CsPt2S3 in R-3m
functional: r2SCAN+rVV10
density: 6.79 g/cm³
energy above competing phases: -51 meV/atom
cohesive energy: 4.53 eV/atom

Co3(BO3)2 in I-43m
functional: r2SCAN+U
density: 3.39 g/cm³
energy above competing phases: 96 meV/atom

SnGeTe₂ in R-3m
functional: r2SCAN+rVV10
density: 6.41 g/cm³
cohesive energy: 3.27 eV/atom

CdTi(BO3)2 in R-3c
functional: r2SCAN+rVV10
density: 4.57 g/cm³
cohesive energy: 6.21 eV/atom